r2SCAN predicts that Zn6Y2Ba (space group P6/mmm) has a lightness (L*) of 77, a CIELAB a* (+ red, − green) of 6, a b* of 10 and a CIE 1976 a,b chroma of 11.